Calculated properties

r2SCAN's bands with HSE06's correction to the gap (with spin-orbit coupling) predicts that RbNaPb₂O₃ (space group No. 155) (temperature: 300, carriers: holes, doping: 19) has a calculated electronic band gap E_g with SOC included of 2.56 eV.

r2SCAN's bands with HSE06's correction to the gap (with spin-orbit coupling) predicts that Li₂ThN₂ (space group No. 164) (temperature: 300, carriers: holes, doping: 19) has a calculated electronic band gap E_g with SOC included of 3.19 eV.

r2SCAN's bands with HSE06's correction to the gap (with spin-orbit coupling) gives La2O2Te (space group I4/mmm) (temperature: 300, carriers: holes, doping: 19) a calculated electronic band gap E_g with SOC included of 2.57 eV.

HSE06 (with r2SCAN's spin-orbit coupling added) gives HgAsO₃ (space group No. 162) (gap: HSE06, wavelength: 589, thickness: 500) a calculated electronic band gap E_g with SOC included of 2.54 eV and a calculated E_g^dir − E_g (with SOC) of 0.32 eV.